Calculated properties

1. Li5Mg2Cu4Ge4 (lithium magnesium copper germanide) in F-43m: r²SCAN+rVV10 conventional cell volume (120 atoms) 1680 Å³
2. strontium disilicide in P6/mmm: DFT (r2SCAN) conventional cell volume (Z = 1) 68.61 Å³
3. Na3NbS4 (sodium niobium sulfide) in I-43m: DFT (PBEsol) conventional cell volume (Z = 2) 353.7 Å³
4. Li4MgN2 in Immm: DFT (r2SCAN) conventional cell volume 192.8 Å³, number of formula units Z 2